[r2SCAN meta-GGA] TiGeSi in Cmcm: phonon free energy Fph(50 K) = 44 meV/atom, phonon free energy Fph(100 K) = 43 meV/atom, phonon free energy Fph(200 K) = 31 meV/atom, phonon free energy Fph(298 K) = 10 meV/atom, phonon free energy Fph(600 K) = -95 meV/atom, phonon free energy Fph(1000 K) = -292 meV/atom
[r²SCAN+U] Ca₂TaWO₆ in R3: phonon free energy Fph(50 K) = 61 meV/atom, phonon free energy Fph(100 K) = 59 meV/atom, phonon free energy Fph(200 K) = 48 meV/atom, phonon free energy Fph(298 K) = 30 meV/atom, phonon free energy Fph(600 K) = -64 meV/atom, phonon free energy Fph(1000 K) = -244 meV/atom
[r2SCAN meta-GGA] LiCa₃RuO₆ in R3̄c: phonon free energy Fph(50 K) = 60 meV/atom, phonon free energy Fph(100 K) = 59 meV/atom, phonon free energy Fph(200 K) = 51 meV/atom, phonon free energy Fph(298 K) = 34 meV/atom, phonon free energy Fph(600 K) = -55 meV/atom, phonon free energy Fph(1000 K) = -229 meV/atom
[r2SCAN meta-GGA] Lu₃BiO₃ in C2/m: phonon free energy Fph(50 K) = 42 meV/atom, phonon free energy Fph(100 K) = 38 meV/atom, phonon free energy Fph(200 K) = 19 meV/atom, phonon free energy Fph(298 K) = -8 meV/atom, phonon free energy Fph(600 K) = -134 meV/atom, phonon free energy Fph(1000 K) = -359 meV/atom
[r²SCAN+U] MgCoGe2O6 in P-1: phonon free energy Fph(50 K) = 74 meV/atom, phonon free energy Fph(100 K) = 73 meV/atom, phonon free energy Fph(200 K) = 66 meV/atom, phonon free energy Fph(298 K) = 52 meV/atom, phonon free energy Fph(600 K) = -25 meV/atom, phonon free energy Fph(1000 K) = -182 meV/atom
[r2SCAN meta-GGA] YbMgNiH₄ in P2₁3: phonon free energy Fph(50 K) = 119 meV/atom, phonon free energy Fph(100 K) = 116 meV/atom, phonon free energy Fph(200 K) = 106 meV/atom, phonon free energy Fph(298 K) = 91 meV/atom, phonon free energy Fph(600 K) = 16 meV/atom, phonon free energy Fph(1000 K) = -130 meV/atom
[r2SCAN meta-GGA] Rb₂PdF₄ in P4/mmm: phonon free energy Fph(50 K) = 37 meV/atom, phonon free energy Fph(100 K) = 32 meV/atom, phonon free energy Fph(200 K) = 11 meV/atom, phonon free energy Fph(298 K) = -20 meV/atom, phonon free energy Fph(600 K) = -156 meV/atom, phonon free energy Fph(1000 K) = -394 meV/atom
[r²SCAN+rVV10] SiSeS in Ima2: phonon free energy Fph(50 K) = 47 meV/atom, phonon free energy Fph(100 K) = 43 meV/atom, phonon free energy Fph(200 K) = 25 meV/atom, phonon free energy Fph(600 K) = -121 meV/atom, phonon free energy Fph(1000 K) = -338 meV/atom
[r2SCAN meta-GGA] VAu4 in I4/m: phonon free energy Fph(50 K) = 19 meV/atom, phonon free energy Fph(100 K) = 12 meV/atom, phonon free energy Fph(200 K) = -17 meV/atom, phonon free energy Fph(298 K) = -57 meV/atom, phonon free energy Fph(600 K) = -225 meV/atom, phonon free energy Fph(1000 K) = -507 meV/atom
[r2SCAN meta-GGA] pyrochlore Lu₂Ge₂O₇ in Fd3̄m: phonon free energy Fph(50 K) = 71 meV/atom, phonon free energy Fph(100 K) = 70 meV/atom, phonon free energy Fph(200 K) = 61 meV/atom, phonon free energy Fph(298 K) = 46 meV/atom, phonon free energy Fph(600 K) = -36 meV/atom, phonon free energy Fph(1000 K) = -199 meV/atom
[r2SCAN meta-GGA] Y₂(CO₃)₃ in I2₁3: phonon free energy Fph(50 K) = 107 meV/atom, phonon free energy Fph(100 K) = 106 meV/atom, phonon free energy Fph(200 K) = 96 meV/atom, phonon free energy Fph(298 K) = 81 meV/atom, phonon free energy Fph(600 K) = 4 meV/atom, phonon free energy Fph(1000 K) = -146 meV/atom
[r2SCAN meta-GGA] Mn₃Co₄Ga in I4/mmm: phonon free energy Fph(50 K) = 42 meV/atom, phonon free energy Fph(100 K) = 40 meV/atom, phonon free energy Fph(200 K) = 29 meV/atom, phonon free energy Fph(298 K) = 7 meV/atom, phonon free energy Fph(600 K) = -100 meV/atom, phonon free energy Fph(1000 K) = -301 meV/atom
[r2SCAN meta-GGA] BaFe₂P₂ in I4/mmm: phonon free energy Fph(50 K) = 38 meV/atom, phonon free energy Fph(100 K) = 35 meV/atom, phonon free energy Fph(200 K) = 19 meV/atom, phonon free energy Fph(298 K) = -8 meV/atom, phonon free energy Fph(600 K) = -130 meV/atom, phonon free energy Fph(1000 K) = -350 meV/atom
[r²SCAN+rVV10] BaLa₂Se₄ in I4̄2d: phonon free energy Fph(50 K) = 21 meV/atom, phonon free energy Fph(100 K) = 15 meV/atom, phonon free energy Fph(200 K) = -11 meV/atom, phonon free energy Fph(298 K) = -48 meV/atom, phonon free energy Fph(600 K) = -207 meV/atom, phonon free energy Fph(1000 K) = -478 meV/atom
[r²SCAN+U] YTiO3 in Cc: phonon free energy Fph(50 K) = 64 meV/atom, phonon free energy Fph(100 K) = 63 meV/atom, phonon free energy Fph(200 K) = 55 meV/atom, phonon free energy Fph(298 K) = 40 meV/atom, phonon free energy Fph(600 K) = -43 meV/atom, phonon free energy Fph(1000 K) = -209 meV/atom
[r²SCAN+rVV10] NaLaSe₂ in R3̄m: phonon free energy Fph(50 K) = 22 meV/atom, phonon free energy Fph(100 K) = 17 meV/atom, phonon free energy Fph(200 K) = -8 meV/atom, phonon free energy Fph(298 K) = -44 meV/atom, phonon free energy Fph(600 K) = -199 meV/atom, phonon free energy Fph(1000 K) = -464 meV/atom